Computed values

Within r²SCAN, CoGaAlS$_4$ in P4$_1$22 is found to have a valence-band separation E$_{v1}$ − E$_{v2}$ within the VBM spin channel of 0.00 eV.
Within r2SCAN+rVV10, BaMnSnSe$_4$ in Fdd2 is found to have a valence-band separation E$_{v1}$ − E$_{v2}$ within the VBM spin channel of 0.00 eV.
Bi$_2$MoSbO$_8$ in Cmmm was studied in r2SCAN+U, where its valence-band separation E$_{v1}$ − E$_{v2}$ within the VBM spin channel equals 0.02 eV.
Rb$_3$KOs$_2$O$_8$ in P-3m1 was studied in r²SCAN, where its valence-band separation E$_{v1}$ − E$_{v2}$ within the VBM spin channel equals 0.00 eV.
RbAgFe$_2$Cl$_8$ in C2/m was studied in r2SCAN+U+rVV10, where its valence-band separation E$_{v1}$ − E$_{v2}$ within the VBM spin channel equals 0.02 eV.
Within r2SCAN+rVV10, Np$_2$OCl$_8$ in Immm is found to have a valence-band separation E$_{v1}$ − E$_{v2}$ within the VBM spin channel of 0.02 eV.
LiCe(BH$_4$)$_3$Cl in I-43m was studied in r²SCAN, where its valence-band separation E$_{v1}$ − E$_{v2}$ within the VBM spin channel equals 0.00 eV and its energy separation between the spin-up and spin-down valence-band maxima equals 2.80 eV.
Within r²SCAN, NaLaCu$_2$F$_8$ in I422 is found to have a valence-band separation E$_{v1}$ − E$_{v2}$ within the VBM spin channel of 0.00 eV.
Cs$_3$TlV$_2$Br$_9$ in C2/m was studied in r2SCAN+U+rVV10, where its valence-band separation E$_{v1}$ − E$_{v2}$ within the VBM spin channel equals 0.45 eV.
Within r2SCAN+U, Fr$_2$CeAgBr$_6$ in Fm-3m is found to have a valence-band separation E$_{v1}$ − E$_{v2}$ within the VBM spin channel of 0.77 eV and an energy separation between the spin-up and spin-down valence-band maxima of 0.73 eV.
La$_2$ZnVO$_6$ in P2$_1$/c was studied in r2SCAN+U, where its valence-band separation E$_{v1}$ − E$_{v2}$ within the VBM spin channel equals 0.00 eV.
TlMnVS$_3$ in Cmcm was studied in r²SCAN, where its valence-band separation E$_{v1}$ − E$_{v2}$ within the VBM spin channel equals 0.02 eV.
TlFeTeO$_6$ in P-31c was studied in r2SCAN+U, where its valence-band separation E$_{v1}$ − E$_{v2}$ within the VBM spin channel equals 0.00 eV.
Within r2SCAN+rVV10, RbNpI$_2$Br$_6$ in P-1 is found to have a valence-band separation E$_{v1}$ − E$_{v2}$ within the VBM spin channel of 0.00 eV.
KSrTiF$_6$ in Imma was studied in r2SCAN+U, where its valence-band separation E$_{v1}$ − E$_{v2}$ within the VBM spin channel equals 0.00 eV.
Within r²SCAN, Nd3CoAlS7 in P63 is found to have a valence-band separation E$_{v1}$ − E$_{v2}$ within the VBM spin channel of 0.02 eV.